With r²SCAN, we obtain for SnZn$_{2}$Ba$_{2}$ (space group Cmmm, orthorhombic) an energy above the hull (EAH) of 148 meV/atom, an E$_{coh}$ of 2.45 eV/atom, a Fermi-level density of states of 0.49 per eV per atom, a band value of the electronic specific heat coefficient of 5.75 mJ/(mol K²), a crystallographic density D$_{x}$ of 5.58 g cm⁻³ and a ΔE$_{f}$ with SOC of -0.393 eV/atom.
Calculations on ordered Hf$_{1.5}$Zr$_{0.5}$CSe (space group P3m1, trigonal) with r²SCAN yield an energy above the hull (EAH) of 0.0 meV/atom, an E$_{coh}$ of 6.96 eV/atom, a Fermi-level density of states of 0.16 per eV per atom, a band value of the electronic specific heat coefficient of 1.52 mJ/(mol K²), a crystallographic density D$_{x}$ of 10.48 g cm⁻³ and a ΔE$_{f}$ with SOC of -1.327 eV/atom.
With r²SCAN, we obtain for Hg$_{2}$KFr$_{3}$F$_{9}$ (space group P$\bar{3}$m1, trigonal) an energy above the hull (EAH) of 9 meV/atom, a Fermi-level density of states of 0.20 per eV per atom, a band value of the electronic specific heat coefficient of 7.2 mJ/(mol K²), a crystallographic density D$_{x}$ of 6.95 g cm⁻³ and a ΔE$_{f}$ with SOC of -2.282 eV/atom.
With r2SCAN+U, we obtain for Mn$_{2}$EuCa$_{3}$O$_{8}$ (space group P4mm, tetragonal) an energy above the hull (EAH) of 15 meV/atom, a Fermi-level density of states of 0.41 per eV per atom, a band value of the electronic specific heat coefficient of 13.7 mJ/(mol K²) and a crystallographic density D$_{x}$ of 5.06 g cm⁻³.
With r²SCAN, we obtain for PtLi (space group P$\bar{6}$m2, hexagonal) an energy above the hull (EAH) of 0.0 meV/atom, an E$_{coh}$ of 4.27 eV/atom, a Fermi-level density of states of 0.28 per eV per atom, a band value of the electronic specific heat coefficient of 1.34 mJ/(mol K²), a crystallographic density D$_{x}$ of 12.34 g cm⁻³ and a ΔE$_{f}$ with SOC of -0.617 eV/atom.
Calculations on Zn$_{4}$MgCa$_{2}$Ge$_{3}$ (space group P$\bar{4}$m2, tetragonal) with r²SCAN yield an energy above the hull (EAH) of 54 meV/atom, an E$_{coh}$ of 2.73 eV/atom, a Fermi-level density of states of 0.20 per eV per atom, a band value of the electronic specific heat coefficient of 4.7 mJ/(mol K²) and a crystallographic density D$_{x}$ of 5.03 g cm⁻³.
Calculations on VTi$_{4}$S$_{8}$ (space group R$\bar{3}$m, rhombohedral) with r²SCAN yield an energy above the hull (EAH) of 38 meV/atom, an E$_{coh}$ of 5.14 eV/atom, a Fermi-level density of states of 0.35 per eV per atom, a band value of the electronic specific heat coefficient of 10.8 mJ/(mol K²) and a crystallographic density D$_{x}$ of 3.47 g cm⁻³.
With r²SCAN, we obtain for ZnCuRhSc (space group I$\bar{4}$m2, tetragonal) an energy above the hull (EAH) of 98 meV/atom, an E$_{coh}$ of 4.22 eV/atom, a Fermi-level density of states of 0.40 per eV per atom, a band value of the electronic specific heat coefficient of 3.80 mJ/(mol K²) and a crystallographic density D$_{x}$ of 7.85 g cm⁻³.
With r²SCAN, we obtain for IrRh$_{2}$Co$_{2}$Ca$_{2}$B$_{4}$ (space group Fmmm, orthorhombic) an energy above the hull (EAH) of 41 meV/atom, an E$_{coh}$ of 5.66 eV/atom, a Fermi-level density of states of 0.41 per eV per atom, a band value of the electronic specific heat coefficient of 10.6 mJ/(mol K²), a crystallographic density D$_{x}$ of 7.48 g cm⁻³ and a ΔE$_{f}$ with SOC of -0.528 eV/atom.
Calculations on Rh$_{6}$MnMo$_{5}$ (space group Cmmm, orthorhombic) with r²SCAN yield an energy above the hull (EAH) of 41 meV/atom, an E$_{coh}$ of 5.52 eV/atom, a Fermi-level density of states of 0.55 per eV per atom, a band value of the electronic specific heat coefficient of 15.6 mJ/(mol K²) and a crystallographic density D$_{x}$ of 11.08 g cm⁻³.
With r²SCAN, we obtain for SnAuMgSc (space group Pmmm, orthorhombic) an energy above the hull (EAH) of 100 meV/atom, an E$_{coh}$ of 3.69 eV/atom, a Fermi-level density of states of 0.38 per eV per atom, a band value of the electronic specific heat coefficient of 3.60 mJ/(mol K²), a crystallographic density D$_{x}$ of 7.95 g cm⁻³ and a ΔE$_{f}$ with SOC of -0.596 eV/atom.
With r²SCAN, we obtain for AuSrSi$_{2}$ (space group P2$_{1}$/m, monoclinic) an energy above the hull (EAH) of 87 meV/atom, an E$_{coh}$ of 4.12 eV/atom, a Fermi-level density of states of 0.23 per eV per atom, a band value of the electronic specific heat coefficient of 2.16 mJ/(mol K²), a crystallographic density D$_{x}$ of 6.73 g cm⁻³ and a ΔE$_{f}$ with SOC of -0.496 eV/atom.
Calculations on In$_{14}$Ca$_{13}$ (space group C2/m, monoclinic) with r²SCAN yield an energy above the hull (EAH) of 38 meV/atom, an E$_{coh}$ of 2.80 eV/atom, a Fermi-level density of states of 0.46 per eV per atom, a band value of the electronic specific heat coefficient of 29.2 mJ/(mol K²) and a crystallographic density D$_{x}$ of 4.50 g cm⁻³.
With r²SCAN, we obtain for Zn$_{7}$Ag$_{3}$ (space group C2/m, monoclinic) an energy above the hull (EAH) of 39 meV/atom, an E$_{coh}$ of 1.90 eV/atom, a Fermi-level density of states of 0.22 per eV per atom, a band value of the electronic specific heat coefficient of 5.3 mJ/(mol K²) and a crystallographic density D$_{x}$ of 8.69 g cm⁻³.
With r²SCAN, we obtain for Zn$_{2}$Cu$_{2}$Ca$_{3}$Si$_{4}$ (space group Immm, orthorhombic) an energy above the hull (EAH) of 41 meV/atom, an E$_{coh}$ of 3.69 eV/atom, a Fermi-level density of states of 0.30 per eV per atom, a band value of the electronic specific heat coefficient of 7.7 mJ/(mol K²) and a crystallographic density D$_{x}$ of 3.94 g cm⁻³.
With r2SCAN+rVV10, we obtain for Bi$_{4}$AlSr$_{4}$ (space group P4$_{2}$/nmc, tetragonal) an energy above the hull (EAH) of 38 meV/atom, an E$_{coh}$ of 3.31 eV/atom, a Fermi-level density of states of 0.49 per eV per atom, a band value of the electronic specific heat coefficient of 10.35 mJ/(mol K²), a crystallographic density D$_{x}$ of 6.14 g cm⁻³ and a ΔE$_{f}$ with SOC of -0.907 eV/atom.